Simulation summary

With DFT-PBEsol, we obtain for FeIr3 (space group P4/mmm) ((110) plane strained biaxially by +3.6%, remaining dimensions unchanged) a magnetic moment per atom of 0.0 μ_B/atom.
Calculations on Ta3Ru5 (space group Cmmm) with DFT-r2SCAN yield a ħω_p of 4.42 eV, an RMS Fermi velocity of 4.48 ×10⁵ m/s, an interconnect figure of merit ρλ of 12.2 ×10⁻¹⁶ Ω m², a minimum plasma energy ħω_p of 3.85 eV, a maximum plasma energy ħω_p of 4.90 eV and a ρ × λ (best axis) of 9.91 ×10⁻¹⁶ Ω m².
Calculations on Nb2Cu3Ag (space group P-6m2) with DFT-HSE06 yield an atomic volume of 15 A^3/atom.
Calculations on AgCd2GaO4 (space group I-42m) with DFT-PBEsol yield a softest optical mode frequency at q = 0 (negative if unstable) of 50.80 cm⁻¹.